Calculated properties

- Y-Pt-Zn compound Y3Pt12Zn in No. 123: r2SCAN energy above hull 6 meV/atom, cohesive energy 6.00 eV/atom, states at Fermi level 0.76 per eV per atom, unenhanced Sommerfeld coefficient 28.5 mJ/(mol K²), density 16.72 g/cm³, formation energy with spin-orbit coupling -0.839 eV/atom
- Y3Cu8In in R3m: r2SCAN energy above hull 85 meV/atom, cohesive energy 4.03 eV/atom, states at Fermi level 0.48 per eV per atom, unenhanced Sommerfeld coefficient 13.4 mJ/(mol K²), density 7.60 g/cm³
- barium bismuth oxide (Ba6Bi6O17) in No. 71: r2SCAN energy above hull 60 meV/atom, cohesive energy 4.52 eV/atom, states at Fermi level 0.11 per eV per atom, unenhanced Sommerfeld coefficient 7.5 mJ/(mol K²), density 7.76 g/cm³, formation energy with spin-orbit coupling -1.869 eV/atom
- lanthanum nickel telluride (La7Ni2Te2) in No. 44: r2SCAN energy above hull 59 meV/atom, cohesive energy 4.49 eV/atom, states at Fermi level 0.84 per eV per atom, unenhanced Sommerfeld coefficient 21.9 mJ/(mol K²), density 6.53 g/cm³, formation energy with spin-orbit coupling -0.729 eV/atom
- La3CuAg2In3 in P-62m: r2SCAN energy above hull 15 meV/atom, cohesive energy 3.68 eV/atom, states at Fermi level 0.62 per eV per atom, unenhanced Sommerfeld coefficient 13.14 mJ/(mol K²), density 7.63 g/cm³
- lithium uranium oxide (Li5UO6) in No. 12: r2SCAN energy above hull 70 meV/atom, cohesive energy 4.98 eV/atom, states at Fermi level 0.42 per eV per atom, unenhanced Sommerfeld coefficient 11.8 mJ/(mol K²), density 5.33 g/cm³, formation energy with spin-orbit coupling -2.495 eV/atom
- Ti-Nb-Al compound Ti3NbAl3 in No. 176: r2SCAN energy above hull 71 meV/atom, cohesive energy 4.81 eV/atom, states at Fermi level 0.43 per eV per atom, unenhanced Sommerfeld coefficient 7.07 mJ/(mol K²), density 4.61 g/cm³
- barium zinc fluoride (Ba2ZnF7) in No. 15: r2SCAN energy above hull 86 meV/atom, cohesive energy 4.40 eV/atom, states at Fermi level 0.66 per eV per atom, unenhanced Sommerfeld coefficient 15.6 mJ/(mol K²), density 5.00 g/cm³
- RaAl4 in I4/mmm: r2SCAN energy above hull 0.0 meV/atom, cohesive energy 3.35 eV/atom, states at Fermi level 0.23 per eV per atom, unenhanced Sommerfeld coefficient 2.65 mJ/(mol K²), density 4.49 g/cm³, formation energy with spin-orbit coupling -0.190 eV/atom
- Ni-Cu compound NiCu4 in No. 166: r2SCAN energy above hull 14 meV/atom, cohesive energy 4.03 eV/atom, states at Fermi level 0.40 per eV per atom, unenhanced Sommerfeld coefficient 4.70 mJ/(mol K²), density 9.28 g/cm³
- manganese gold indium telluride (MnAuInTe3) in No. 62: r2SCAN+rVV10 energy above hull 65 meV/atom, cohesive energy 3.22 eV/atom, states at Fermi level 0.28 per eV per atom, unenhanced Sommerfeld coefficient 3.90 mJ/(mol K²), density 7.68 g/cm³, formation energy with spin-orbit coupling -0.313 eV/atom
- lanthanum gallium silicide (La3Ga4Si2) in No. 12: r2SCAN energy above hull 0.0 meV/atom, cohesive energy 4.44 eV/atom, states at Fermi level 0.30 per eV per atom, unenhanced Sommerfeld coefficient 6.30 mJ/(mol K²), density 6.06 g/cm³
- Ir-Zn-Ga compound IrZn4Ga in No. 15: r2SCAN energy above hull 100 meV/atom, cohesive energy 2.81 eV/atom, states at Fermi level 0.15 per eV per atom, unenhanced Sommerfeld coefficient 2.16 mJ/(mol K²), density 10.02 g/cm³, formation energy with spin-orbit coupling -0.165 eV/atom
- BiMo6Se8 in R-3: r2SCAN energy above hull 50 meV/atom, cohesive energy 4.30 eV/atom, states at Fermi level 0.47 per eV per atom, unenhanced Sommerfeld coefficient 16.7 mJ/(mol K²), density 7.42 g/cm³, formation energy with spin-orbit coupling -0.541 eV/atom
- LaRh2GeBi in No. 129: r2SCAN energy above hull 92 meV/atom, cohesive energy 4.95 eV/atom, states at Fermi level 0.53 per eV per atom, unenhanced Sommerfeld coefficient 6.25 mJ/(mol K²), density 9.89 g/cm³, formation energy with spin-orbit coupling -0.729 eV/atom
- lanthanum tin oxide (La4Sn2O) in No. 139: r2SCAN energy above hull 34 meV/atom, cohesive energy 5.07 eV/atom, states at Fermi level 0.47 per eV per atom, unenhanced Sommerfeld coefficient 7.70 mJ/(mol K²), density 6.39 g/cm³, formation energy with spin-orbit coupling -1.490 eV/atom
- Y-Sc-Ir compound YScIr2 in No. 123: r2SCAN energy above hull 28 meV/atom, cohesive energy 6.56 eV/atom, states at Fermi level 0.29 per eV per atom, unenhanced Sommerfeld coefficient 2.76 mJ/(mol K²), density 11.82 g/cm³, formation energy with spin-orbit coupling -0.942 eV/atom
- Y-Au-Zn compound YAu8Zn4 in No. 139: r2SCAN energy above hull 1 meV/atom, cohesive energy 3.26 eV/atom, states at Fermi level 0.32 per eV per atom, unenhanced Sommerfeld coefficient 9.6 mJ/(mol K²), density 14.17 g/cm³, formation energy with spin-orbit coupling -0.388 eV/atom
- Y3Co2Ga3 in Cmcm: r2SCAN energy above hull 63 meV/atom, cohesive energy 4.30 eV/atom, states at Fermi level 0.53 per eV per atom, unenhanced Sommerfeld coefficient 10.00 mJ/(mol K²), density 6.28 g/cm³
- calcium zirconium iridium germanide (Ca2ZrIr4Ge3) in No. 115: r2SCAN energy above hull 25 meV/atom, cohesive energy 5.77 eV/atom, states at Fermi level 0.46 per eV per atom, unenhanced Sommerfeld coefficient 10.9 mJ/(mol K²), density 10.25 g/cm³, formation energy with spin-orbit coupling -0.757 eV/atom
- Y2Ag2Au in I4/mmm: r2SCAN energy above hull 35 meV/atom, cohesive energy 4.02 eV/atom, states at Fermi level 0.54 per eV per atom, unenhanced Sommerfeld coefficient 6.35 mJ/(mol K²), density 8.93 g/cm³, formation energy with spin-orbit coupling -0.548 eV/atom
- Pd-Zn-In compound Pd8ZnIn2 in No. 12: r2SCAN energy above hull 65 meV/atom, cohesive energy 3.98 eV/atom, states at Fermi level 0.35 per eV per atom, unenhanced Sommerfeld coefficient 9.1 mJ/(mol K²), density 11.06 g/cm³
- silver manganese oxide (AgMnO3) in No. 127: r2SCAN+U energy above hull 142 meV/atom, states at Fermi level 0.28 per eV per atom, unenhanced Sommerfeld coefficient 3.30 mJ/(mol K²), density 6.81 g/cm³
- Hf-Nb-Ir compound Hf6NbIr5 in No. 65: r2SCAN energy above hull 43 meV/atom, cohesive energy 7.55 eV/atom, states at Fermi level 0.50 per eV per atom, unenhanced Sommerfeld coefficient 14.2 mJ/(mol K²), density 16.74 g/cm³, formation energy with spin-orbit coupling -0.871 eV/atom
- Mo-Cr-Ga compound MoCrGa in No. 107: r2SCAN energy above hull 142 meV/atom, cohesive energy 3.99 eV/atom, states at Fermi level 0.30 per eV per atom, unenhanced Sommerfeld coefficient 2.10 mJ/(mol K²), density 8.46 g/cm³
- La-Ni-Rh-Pt compound La3Ni2RhPt6 in No. 166: r2SCAN energy above hull 10 meV/atom, cohesive energy 5.94 eV/atom, states at Fermi level 0.59 per eV per atom, unenhanced Sommerfeld coefficient 16.7 mJ/(mol K²), density 13.68 g/cm³, formation energy with spin-orbit coupling -0.880 eV/atom
- silver gold fluoride (Ag3AuF12) in No. 2: r2SCAN energy above hull 0.0 meV/atom, cohesive energy 2.60 eV/atom, states at Fermi level 0.07 per eV per atom, unenhanced Sommerfeld coefficient 2.7 mJ/(mol K²), density 5.39 g/cm³, formation energy with spin-orbit coupling -1.212 eV/atom
- copper zinc chromium selenide (Cu3ZnCr8Se16) in No. 160: r2SCAN energy above hull 3 meV/atom, cohesive energy 3.66 eV/atom, states at Fermi level 0.36 per eV per atom, unenhanced Sommerfeld coefficient 24.1 mJ/(mol K²), density 5.69 g/cm³
- zirconium titanium copper silicide (ZrTiCu2Si4) in No. 99: r2SCAN energy above hull 37 meV/atom, cohesive energy 5.09 eV/atom, states at Fermi level 0.41 per eV per atom, unenhanced Sommerfeld coefficient 7.68 mJ/(mol K²), density 5.41 g/cm³
- Ca-Au-Bi compound Ca2AuBi in No. 123: r2SCAN+rVV10 energy above hull 123 meV/atom, cohesive energy 3.54 eV/atom, states at Fermi level 0.37 per eV per atom, unenhanced Sommerfeld coefficient 3.48 mJ/(mol K²), density 7.65 g/cm³, formation energy with spin-orbit coupling -0.839 eV/atom
- Co-Cu compound CoCu2 in No. 63: r2SCAN energy above hull 107 meV/atom, cohesive energy 4.06 eV/atom, states at Fermi level 0.49 per eV per atom, unenhanced Sommerfeld coefficient 3.45 mJ/(mol K²), density 9.12 g/cm³
- Hf6NbIn5 in Cmmm: r2SCAN energy above hull 23 meV/atom, cohesive energy 4.93 eV/atom, states at Fermi level 0.56 per eV per atom, unenhanced Sommerfeld coefficient 15.7 mJ/(mol K²), density 11.36 g/cm³, formation energy with spin-orbit coupling -0.216 eV/atom